UFeSi [#62]
functional: r2SCAN meta-GGA
smallest cell that fits diamond(001) within 2%: 152 Å²
strain at the best simple match to diamond(001): 15.9 %